Computed values

crystal	space group	theory	shortest distance from H to its first shell of neighbours [Å]	longest distance from H to its first shell of neighbours [Å]
C12H12S4	P2_1/c, no. 14	r²SCAN+D3(BJ)	1.089	1.095